DFT results

crystal; space group; system; theory; remark; defect formation enthalpy ΔHf [eV]
kotulskite (PdTe); P63/mmc; neutral Pd interstitial, 32-atom cell, Te-rich; GGA-PBEsol; -; 1.42
Mn₃Si₂Te₆; #163; neutral Te antisite on the Si site, 44-atom cell, from the pure elements; r²SCAN; not the ground state; 1.53
TaFePt₂; #139; neutral Pt antisite on the Fe site, 36-atom cell, from the pure elements; GGA-PBEsol; -; -0.41
NaAsS₂; #14; neutral S vacancy, S-rich; r²SCAN; -; 1.22